Simulation summary

| Formula | Symmetry | Functional | Result |
|---|---|---|---|
| orthorhombic Rb<sub>2</sub>SnCl<sub>4</sub> (rubidium tin chloride) | Fmm2 | r2SCAN+rVV10 | unit cell volume (Z = 4) 982.2 Å³ |
| orthorhombic NaTe (sodium telluride) | Pbam | DFT (PBEsol) | conventional cell volume 221.2 Å³; number of atoms in the cell 8; volume per atom 27.65 Å³ |
| orthorhombic Co<sub>2</sub>Ni<sub>2</sub>SnSi<sub>7</sub> (cobalt nickel tin silicide) | Fmm2 | r2SCAN meta-GGA | conventional cell volume 649.7 Å³; number of atoms in the cell 48 |
| tiemannite (HgSe) | - | PBE+D4 | cell volume V 238.3 Å³; number of formula units Z 4 |
| trigonal NaSnP (sodium tin phosphide) | P3m1 | r2SCAN meta-GGA | volume of the unit cell (Z = 1) 76.98 Å³ |
| rhombohedral BaPdBi<sub>2</sub>O<sub>6</sub> (barium palladium bismuth oxide) | R3 | r2SCAN meta-GGA | volume of the unit cell (hexagonal axes) 495.6 Å³; number of formula units Z 3; volume per atom 16.52 Å³ |
| tetragonal Ti<sub>2</sub>MoCu intermetallic | P4/mmm | DFT (PBE) | conventional cell volume 61.28 Å³; number of atoms in the cell 4 |
| monoclinic ScSi<sub>2</sub> (scandium silicide) | P2<sub>1</sub>/m | HSE06 hybrid DFT | volume of the unit cell (Z = 2) 99.94 Å³ |
| tetragonal BaTaO<sub>3</sub> (barium tantalum oxide) | P4/mmm | DFT-LDA | cell volume 65.83 Å³; number of atoms in the cell 5; volume per atom 13.17 Å³ |
| orthorhombic LiHTe | Pmc2<sub>1</sub> | DFT (PBEsol) | volume of the unit cell 267.6 Å³; number of formula units Z 4 |
| orthorhombic SnGe<sub>2</sub>O<sub>6</sub> | C222 | rigid-ion Morse (force field) | conventional cell volume 345.7 Å³; number of atoms in the cell 18; volume per atom 19.21 Å³ |
| hexagonal TaCu<sub>3</sub>Al<sub>2</sub> intermetallic | P6<sub>3</sub>/mmc | SevenNet-0 (machine-learned potential) | unit cell volume (Z = 2) 166.4 Å³; volume per atom 13.87 Å³ |
| La3ZnSn3 | C2/m | r2SCAN meta-GGA | unit cell volume 821.8 Å³; number of atoms in the cell 28 |
| Ti2In2N | R-3m | r2SCAN meta-GGA | conventional cell volume (hexagonal axes) 247.2 Å³; number of atoms in the cell 15 |
| tetragonal GaB<sub>2</sub>N<sub>2</sub>P | I-4m2 | MACE-MPA-0 (machine-learned potential) | unit cell volume 115.0 Å³; number of atoms in the cell 12; volume per atom 9.583 Å³ |
| trigonal CaMg<sub>2</sub>Sb<sub>2</sub> (calcium magnesium antimonide) | P-3m1 | DFT (PBEsol) | unit cell volume (5 atoms) 138.8 Å³; volume per atom 27.76 Å³ |
| ZrHf2SSe5 | P3m1 | rVV10 | volume of the unit cell 228.1 Å³; number of formula units Z 1 |
| triclinic MnAl<sub>7</sub>F<sub>24</sub> (manganese aluminum fluoride) | P-1 | r2SCAN0 | conventional cell volume (32 atoms) 345.6 Å³ |
| orthorhombic Mg<sub>8</sub>S<sub>3</sub>O<sub>2</sub>SeTe<sub>2</sub> | Pmm2 | DFT (PBEsol) | unit cell volume 347.7 Å³; number of formula units Z 1 |
| tetragonal Mg<sub>2</sub>Ag<sub>6</sub>Ga intermetallic | P4<sub>2</sub>/mnm | DFT-LDA | conventional cell volume 289.6 Å³; number of atoms in the cell 18; volume per atom 16.09 Å³ |
| hexagonal LaCo<sub>2</sub> intermetallic | P6/mmm | CHGNet 0.3.0 (machine-learned potential) | unit cell volume (Z = 1) 56.08 Å³ |
| Cd2HfO4 | C2/m | MACE-MPA-0+D3(BJ) (machine-learned potential) | volume of the unit cell 188.5 Å³; number of formula units Z 2 |
| YFeNiP2 | I-4m2 | r2SCAN meta-GGA | unit cell volume 140.8 Å³; number of formula units Z 2 |
| monoclinic LuScCm<sub>2</sub>O<sub>6</sub> | C2/m | r2SCAN meta-GGA | volume of the unit cell 262.2 Å³; number of atoms in the cell 20 |